DFT results

| Formula | Symmetry | Functional | Remark | Result |
|---|---|---|---|---|
| tetragonal Mo$_2$N | - | r2SCAN+rVV10 | - | total spin moment 0.00 μB/formula unit |
| Ba$_3$Pb$_2$Fe$_4$O$_{11}$ | I4/mmm | r2SCAN meta-GGA | - | magnetic moment 0.00 μB/formula unit |
| PbAl$_2$S$_4$ | I422 | DFT (PBEsol) | - | magnetic moment 0.00 μB/formula unit |
| Ti$_6$Sn$_5$ | P6$_3$/mmc | DFT-LDA | - | net moment 0.00 μB/formula unit |
| ScHf2N3 | P-3m1 | DFT (PBEsol) | - | net moment per formula unit 0.00 μB |
| BaSc(BO3)(CO3) | R3c | r2SCAN meta-GGA | - | magnetic moment 0.00 μB/formula unit |
| DyNi2In | Pmma | r2SCAN+rVV10 | 4f moments left out | magnetic moment 0.00 μB per formula unit |
| MnPd$_2$F$_8$ | C2/c | r2SCAN+U | - | magnetic moment 0.00 μB/formula unit |
| CuBeAs | F$\bar{4}$3m | r2SCAN+rVV10 | - | magnetic moment 0.00 μB/formula unit |
| K$_2$Np$_2$VS$_6$ | C2/m | r2SCAN+rVV10 | - | magnetic moment 9.00 μB per formula unit |
| TiOBr | Pmmn | revPBE | in its own antiferromagnetic order | net moment 0.00 μB/formula unit |
| Pd$_3$Bi$_5$Te | P3m1 | DFT (PBEsol) | - | net magnetic moment 0.00 μB per formula unit |
| Hg$_3$BeTe$_2$Cl$_4$ | P6$_3$mc | r2SCAN+rVV10 | - | net magnetic moment 0.00 μB/formula unit |
| ScAlO$_3$ | R$\bar{3}$ | r2SCAN meta-GGA | - | net magnetisation 0.00 μB per formula unit |
| La4TiV2O12 | P1 | r2SCAN meta-GGA | - | net magnetisation 0.00 μB per formula unit |
| GaSbO$_4$ | I4$_1$md | r2SCANh | - | magnetic moment 0.00 μB per formula unit |
| PbTi$_2$O$_6$ | C2/m | HSE06 hybrid DFT | - | net magnetic moment 0.00 μB per formula unit |
| LiBH$_4$ | P2$_1$3 | r2SCAN meta-GGA | - | total spin moment 0.00 μB per formula unit |
| RbGaO | I-4m2 | r2SCAN meta-GGA | - | net magnetic moment 0.00 μB per formula unit |
| K2HgSnSe4 | I-42m | r2SCAN meta-GGA | - | total magnetic moment 0.00 μB/formula unit |
| Cs4Na2O | I4/mmm | DFT (PBE) | - | net magnetic moment 0.00 μB per formula unit |
| CuC$_3$N$_3$H$_5$SBr | P2$_1$/c | r2SCAN+rVV10 | - | total magnetic moment 0.00 μB per formula unit |
| Mg$_2$CdZnS$_4$ | I$\bar{4}$2m | HSE06 hybrid DFT | - | total magnetic moment 0.00 μB/formula unit |
| Nb$_5$Pd$_2$B$_{12}$ | Immm | r2SCAN meta-GGA | - | total spin moment 0.00 μB/formula unit |
| Sr$_2$Pd$_2$Al | I4/mmm | r2SCAN meta-GGA | - | magnetic moment 0.00 μB/formula unit |
| Hg3Cd8MnTe12 | P1 | r2SCAN+rVV10 | - | net moment per formula unit 0.00 μB |
| CrZrTaC3 | Imm2 | mBEEF | another spin order may be lower | total magnetic moment per formula unit 2.62 μB |
| PbSn(BO3)2 | R-3 | r2SCAN+rVV10 | - | total spin moment per formula unit 0.00 μB |
| HfMnFe2Co4 | I4/mmm | r2SCAN meta-GGA | - | net magnetic moment 14.89 μB per formula unit |
| Sc$_2$RuFeO$_6$ | R3 | revTPSS | another spin order may be lower | magnetic moment 4.03 μB/formula unit |
| Zr$_{31}$NbGa$_{16}$ | Fmm2 | r2SCAN meta-GGA | - | net moment 0.00 μB/formula unit |
| Cr$_2$FePt$_9$ | P4/mmm | r2SCAN meta-GGA | - | magnetic moment per formula unit 11.09 μB |